DFT results

When Ti2Nb2Cr6CoNi [P2/m] is calculated with HSE06 hybrid DFT, the formation energy is 0.57 eV/atom.